Calculated properties

When YAlO3 (R32) is calculated with MACE-MPA-0+D3(BJ) (machine-learned potential), the cell volume (hexagonal axes) is 345.3 Å³ and the number of atoms in the cell is 30.
We ran DFT-r2SCAN on monoclinic Zr3Ca5Ge7TeO28 (Pm) and found that its volume of the unit cell (Z = 1) is 482.7 Å³ and its volume per atom is 10.97 Å³.
We ran DFT-PBEsol on HfZrN (P2/m) and found that its volume of the conventional unit cell (Z = 2) is 93.30 Å³.
When tetragonal NiPt2Co3Mo2 (I-4m2) is calculated with DFT-PBEsol, the cell volume (16 atoms) is 200.5 Å³.